## Fm-3m Pt(100) on Fm-3m CeO2(111)
r2SCAN+rVV10 results
shortest distance across the interface: 2.08 Å
interfacial dipole energy: 1.30 eV

## Cu2Ge(PO4)2(OH)2·4H2O in No. 14
r2SCAN+U results
largest magnetic moment from the spin density integrated over an atomic sphere: 0.77 Bohr magnetons
stabilization energy of the best altermagnetic state over the best competing magnetic state: -0.2 meV per magnetic atom

## amorphous ZnSnO3, Si on Zn's site, mean over sites, Fermi level at the valence band's top, against Si and hcp Zn
r²SCAN results
remark: the same calculation in HSE06 failed its lab check; a learned potential made the glass; only 3 of 6 sites gave a value
ΔHf of the defect, charge state 0: -2.13 eV

## β-Si3N4 in P63/m, B on Si's site next to P on Si's site
HSE results
binding energy of the complex for Fermi level at the valence band maximum (positive means attraction): 0.21 eV
binding energy of the complex for Fermi level in the middle of the gap (positive means attraction): 0.71 eV
binding energy of the complex for neutral defects (positive means attraction): 4.63 eV

## monoclinic gallium oxide, Ta dopant on a Ga site, 4i site at (0.34, 0, 0.19), under the growth conditions most favorable for the defect
r2SCAN with HSE06 band edges results
remark: further charges may be stable
formation energy in the +2 charge state with the Fermi level at the valence band maximum: -5.47 eV
formation energy in the +1 charge state with the Fermi level at the valence band maximum: -2.20 eV

## copper oxysulfate in No. 12
PBE+D3 results
ΔEf: -0.9 eV/atom
measured: formation enthalpy = -223.8 kcal/mol (single crystal, 298 K)

## Chevrel phase HoMo6S8
r²SCAN results
Ho 5d PDOS at EF (states/eV/Ho atom): 0.13
Mo 4d PDOS at EF (states/eV/Mo atom): 0.64
S 3p PDOS at EF (states/eV/S atom): 0.17

## Pd3GaSn2 in No. 63
r²SCAN results
shortest Pd–Ga bond length: 2.55 Å
shortest Pd–Sn bond length: 2.73 Å